* Hf3Se2S3Te [P1, no. 1]: r2SCAN+rVV10 (remark: doubtful: it includes the strain energy of another functional's geometry) alloy formation enthalpy from the R3 parent compounds Hf3Se5Te and Hf3S5Te 0.141 meV/atom